First-principles data

Crystal	Symmetry	System	Theory	Density-of-states mass of the electrons in HSE06 [mₑ]
orthorhombic S2Sb2Se	Pnma	carriers: electrons	HSE06 with spin-orbit coupling where it matters, at 300 K	1.51